DFT results

K₂Cd₂SeS₂ (space group C2/m, no. 12) | r2SCAN+rVV10 | 3p-projected electron count per S site in the occupied bands 5.2 | band center ε_3p − E_VBM of occupied S states -2.41 eV
Ra₄AsI₅ (space group Immm, no. 71) | r2SCAN+rVV10 | 4s-projected electron count per As site in the occupied bands 1.8 | band center ε_4s − E_VBM of occupied As states -8.36 eV | 4p-projected electron count per As site in the occupied bands 5.0 | band center ε_4p − E_VBM of occupied As states -0.46 eV | 5p-projected electron count per I site in the occupied bands 5.8 | band center ε_5p − E_VBM of occupied I states -3.07 eV
V₃WAl (space group P1̄, no. 2) | r²SCAN | 3d-projected electron count per V site in the occupied bands 4.0 | barycentre of the filled part of the V 3d band referenced to the Fermi energy -1.48 eV | 5d-projected electron count per W site in the occupied bands 5.1 | barycentre of the filled part of the W 5d band referenced to the Fermi energy -2.51 eV | 3p-projected electron count per Al site in the occupied bands 2.5 | barycentre of the filled part of the Al 3p band referenced to the Fermi energy -3.24 eV
UCo₂Ge₂ (space group I4/mmm, no. 139) | r²SCAN | 4s-projected electron count per Ge site in the occupied bands 1.3 | barycentre of the filled part of the Ge 4s band referenced to the Fermi energy -9.34 eV | 4p-projected electron count per Ge site in the occupied bands 2.9 | barycentre of the filled part of the Ge 4p band referenced to the Fermi energy -3.50 eV
Y₃Fe₂Ga₉ (space group Immm, no. 71) | r²SCAN | 4d-projected electron count per Y site in the occupied bands 2.2 | barycentre of the filled part of the Y 4d band referenced to the Fermi energy -2.62 eV | 3d-projected electron count per Fe site in the occupied bands 6.8 | barycentre of the filled part of the Fe 3d band referenced to the Fermi energy -2.25 eV | 4s-projected electron count per Ga site in the occupied bands 1.0 | barycentre of the filled part of the Ga 4s band referenced to the Fermi energy -7.20 eV
ScCu₄Al (space group F4̄3m, no. 216) | r²SCAN | 3d-projected electron count per Sc site in the occupied bands 1.9 | barycentre of the filled part of the Sc 3d band referenced to the Fermi energy -2.58 eV | 3d-projected electron count per Cu site in the occupied bands 9.7 | barycentre of the filled part of the Cu 3d band referenced to the Fermi energy -3.34 eV | 3p-projected electron count per Al site in the occupied bands 3.0 | barycentre of the filled part of the Al 3p band referenced to the Fermi energy -2.93 eV
LaSc₂Au₄Zn (space group R3̄m, no. 166) | r²SCAN | 5d-projected electron count per Au site in the occupied bands 9.6 | barycentre of the filled part of the Au 5d band referenced to the Fermi energy -5.12 eV | 3d-projected electron count per Zn site in the occupied bands 10 | barycentre of the filled part of the Zn 3d band referenced to the Fermi energy -7.54 eV
NaTi2SbO6 (space group P4mm) | r²SCAN | 3d-projected electron count per Ti site in the occupied bands 2.0 | band center ε_3d − E_VBM of occupied Ti states -3.81 eV | 5s-projected electron count per Sb site in the occupied bands 1.6 | band center ε_5s − E_VBM of occupied Sb states -6.29 eV | 5p-projected electron count per Sb site in the occupied bands 1.4 | band center ε_5p − E_VBM of occupied Sb states -4.18 eV